HSE06 hybrid DFT gives cuprite dicopper oxide (applied [110]–[001] shear of +4.5%) a lowest zone-center optical phonon frequency (negative if imaginary) of 90.16 cm⁻¹.